First-principles data

Calculations on Co2Pd5AlS2 in I4/mmm (double counting: fixed, bands: pbesol, kelvin: 600) with PBEsol+DMFT at 600 K with a fixed double counting, paramagnetic yield a DMFT gap in the paramagnetic phase of 0.0 eV, a mass enhancement m*/m from DFT+DMFT of 1.59, a DMFT electronic specific heat coefficient per formula unit of 37.4 mJ/(mol K²), a largest dynamically screened local magnetic moment along a single axis in the paramagnetic phase (DMFT) of 0.53 Bohr magnetons and a largest equal-time local moment along one axis in DMFT of 1.54 Bohr magnetons.
With PBEsol+DMFT at 600 K with a fixed double counting, paramagnetic, we obtain for TaMoC in C2/m a DMFT gap in the paramagnetic phase of 0.0 eV, a mass enhancement m*/m from DFT+DMFT of 1.10, a DMFT electronic specific heat coefficient per formula unit of 2.9 mJ/(mol K²), a largest equal-time local moment along one axis in DMFT of 1.74 Bohr magnetons and a largest dynamically screened local magnetic moment along a single axis in the paramagnetic phase (DMFT) of 0.10 Bohr magnetons.
Calculations on Co21In2B6 in Fm-3m (j: 1.2, double counting: fixed, bands: r2scan, kelvin: 600) with r²SCAN+DMFT at 600 K with J = 1.2 eV and a fixed double counting, paramagnetic yield a DMFT gap in the paramagnetic phase of 0.0 eV, a largest dynamically screened local magnetic moment along a single axis in the paramagnetic phase (DMFT) of 0.95 Bohr magnetons and a largest equal-time local moment along one axis in DMFT of 1.73 Bohr magnetons.
With PBEsol+DMFT at 600 K with a fixed double counting, paramagnetic, we obtain for L21 Pd2TiSn (double counting: fixed, bands: pbesol, kelvin: 600) a DMFT gap in the paramagnetic phase of 0.0 eV, a mass enhancement m*/m from DFT+DMFT of 1.24, a DMFT electronic specific heat coefficient per formula unit of 6.3 mJ/(mol K²), a largest dynamically screened local magnetic moment along a single axis in the paramagnetic phase (DMFT) of 0.24 Bohr magnetons and a largest equal-time local moment along one axis in DMFT of 1.64 Bohr magnetons.
With r²SCAN+DMFT at 600 K with a fixed double counting, paramagnetic, we obtain for NdCo2Ga5 in Immm (remark: 4f levels left out; 4f moments left out) a DMFT gap in the paramagnetic phase of 0.0 eV, a mass enhancement m*/m from DFT+DMFT of 1.23, a largest equal-time local moment along one axis in DMFT of 1.36 Bohr magnetons and a largest dynamically screened local magnetic moment along a single axis in the paramagnetic phase (DMFT) of 0.11 Bohr magnetons.
With PBEsol+DMFT at 600 K with a fixed double counting, paramagnetic, we obtain for BaNiSn3 in I4mm a DMFT gap in the paramagnetic phase of 0.0 eV, a mass enhancement m*/m from DFT+DMFT of 1.10, a DMFT electronic specific heat coefficient per formula unit of 4.8 mJ/(mol K²), a largest equal-time local moment along one axis in DMFT of 0.94 Bohr magnetons and a largest dynamically screened local magnetic moment along a single axis in the paramagnetic phase (DMFT) of 0.04 Bohr magnetons.
With PBEsol+DMFT at 600 K with a fixed double counting, paramagnetic, we obtain for CoNi in P-3m1 (double counting: fixed, bands: pbesol, kelvin: 600) a DMFT gap in the paramagnetic phase of 0.0 eV, a mass enhancement m*/m from DFT+DMFT of 1.97, a DMFT electronic specific heat coefficient per formula unit of 21.6 mJ/(mol K²), a largest dynamically screened local magnetic moment along a single axis in the paramagnetic phase (DMFT) of 0.73 Bohr magnetons and a largest equal-time local moment along one axis in DMFT of 1.61 Bohr magnetons.
Calculations on Hf2Nb2Mn6GaAl in P-3m1 with r²SCAN+DMFT at 600 K with a fixed double counting, paramagnetic yield a DMFT gap in the paramagnetic phase of 0.0 eV and a largest equal-time local moment along one axis in DMFT of 2.25 Bohr magnetons.
With PBEsol+DMFT at 600 K with a fixed double counting, paramagnetic, we obtain for Ti4Mn4Al in Pmma (double counting: fixed, bands: pbesol, kelvin: 600) a DMFT gap in the paramagnetic phase of 0.0 eV, a mass enhancement m*/m from DFT+DMFT of 2.07, a DMFT electronic specific heat coefficient per formula unit of 73.7 mJ/(mol K²), a largest dynamically screened local magnetic moment along a single axis in the paramagnetic phase (DMFT) of 1.59 Bohr magnetons and a largest equal-time local moment along one axis in DMFT of 2.48 Bohr magnetons.
With r²SCAN+DMFT at 600 K with no U on the anions, paramagnetic, we obtain for TlRhO3 in Fd-3m (double counting: following, bands: r2scan, kelvin: 600) a DMFT gap in the paramagnetic phase of 0.0 eV, a largest dynamically screened local magnetic moment along a single axis in the paramagnetic phase (DMFT) of 0.00 Bohr magnetons and a largest equal-time local moment along one axis in DMFT of 1.28 Bohr magnetons.
Calculations on gamma-Ni2Zn11 with r²SCAN+DMFT at 600 K with a fixed double counting, paramagnetic yield a DMFT gap in the paramagnetic phase of 0.0 eV, a mass enhancement m*/m from DFT+DMFT of 1.06, a DMFT electronic specific heat coefficient per formula unit of 3.5 mJ/(mol K²), a largest equal-time local moment along one axis in DMFT of 0.85 Bohr magnetons and a largest dynamically screened local magnetic moment along a single axis in the paramagnetic phase (DMFT) of 0.01 Bohr magnetons.
With r²SCAN+DMFT at 600 K with a fixed double counting, paramagnetic, we obtain for full-Heusler Co2FeAl (double counting: fixed, bands: r2scan, kelvin: 600) a DMFT gap in the paramagnetic phase of 0.0 eV, a largest dynamically screened local magnetic moment along a single axis in the paramagnetic phase (DMFT) of 2.54 Bohr magnetons and a largest equal-time local moment along one axis in DMFT of 2.77 Bohr magnetons.
Calculations on Sm3Co2Ge3 in Cmcm with PBEsol+DMFT at 600 K with a fixed double counting, paramagnetic (remark: 4f levels left out; 4f moments left out) yield a DMFT gap in the paramagnetic phase of 0.0 eV, a mass enhancement m*/m from DFT+DMFT of 1.41, a DMFT electronic specific heat coefficient per formula unit of 26.5 mJ/(mol K²), an instantaneous local moment (DFT+DMFT) of 1.495 Bohr magnetons and a DMFT persistent local moment of 0.38 Bohr magnetons.
With PBEsol+DMFT at 600 K with a fixed double counting, paramagnetic, we obtain for HfTa3C2 in P-3m1 a DMFT gap in the paramagnetic phase of 0.0 eV, a mass enhancement m*/m from DFT+DMFT of 1.04, a DMFT electronic specific heat coefficient per formula unit of 5.8 mJ/(mol K²), a largest equal-time local moment along one axis in DMFT of 1.64 Bohr magnetons and a largest dynamically screened local magnetic moment along a single axis in the paramagnetic phase (DMFT) of 0.05 Bohr magnetons.
With r²SCAN+DMFT at 600 K, paramagnetic, we obtain for Cr3BO6 in Pnma (double counting: following, kelvin: 600) a DMFT gap in the paramagnetic phase of 2.8 eV, a largest dynamically screened local magnetic moment along a single axis in the paramagnetic phase (DMFT) of 2.90 Bohr magnetons and a largest equal-time local moment along one axis in DMFT of 3.03 Bohr magnetons.
Calculations on Pd9Te in Cmmm (double counting: fixed, bands: pbesol, kelvin: 600) with PBEsol+DMFT at 600 K with a fixed double counting, paramagnetic yield a DMFT gap in the paramagnetic phase of 0.0 eV, a mass enhancement m*/m from DFT+DMFT of 1.20, a DMFT electronic specific heat coefficient per formula unit of 30.3 mJ/(mol K²), a largest dynamically screened local magnetic moment along a single axis in the paramagnetic phase (DMFT) of 0.10 Bohr magnetons and a largest equal-time local moment along one axis in DMFT of 0.72 Bohr magnetons.
With PBEsol+DMFT at 600 K with a fixed double counting, paramagnetic, we obtain for CaLa3Fe2Ti2P2N6 in P4mm (double counting: fixed, bands: pbesol, kelvin: 600) a DMFT gap in the paramagnetic phase of 0.0 eV, a mass enhancement m*/m from DFT+DMFT of 1.56, a DMFT electronic specific heat coefficient per formula unit of 20.2 mJ/(mol K²), a largest dynamically screened local magnetic moment along a single axis in the paramagnetic phase (DMFT) of 0.71 Bohr magnetons and a largest equal-time local moment along one axis in DMFT of 1.93 Bohr magnetons.
Calculations on Co5NiGe3 in Pnma (double counting: fixed, bands: pbesol, kelvin: 600) with PBEsol+DMFT at 600 K with a fixed double counting, paramagnetic yield a DMFT gap in the paramagnetic phase of 0.0 eV, a mass enhancement m*/m from DFT+DMFT of 1.73, a DMFT electronic specific heat coefficient per formula unit of 49.4 mJ/(mol K²), a largest dynamically screened local magnetic moment along a single axis in the paramagnetic phase (DMFT) of 0.44 Bohr magnetons and a largest equal-time local moment along one axis in DMFT of 1.46 Bohr magnetons.
With r²SCAN+DMFT at 600 K with a fixed double counting, paramagnetic, we obtain for HfNbFe3Rh in R3m (double counting: fixed, bands: r2scan, kelvin: 600) a DMFT gap in the paramagnetic phase of 0.0 eV, a largest dynamically screened local magnetic moment along a single axis in the paramagnetic phase (DMFT) of 0.82 Bohr magnetons and a largest equal-time local moment along one axis in DMFT of 1.99 Bohr magnetons.